First-principles data

According to DFT (r2SCAN), Al6Pd4Ca (#187) has a shear modulus μ of 43.9 GPa, a Young's modulus E of 117 GPa, a Poisson ratio of 0.34, a mass density of 5.65 g cm⁻³, a bulk modulus B of 119 GPa and a universal anisotropy index A^U of 0.07.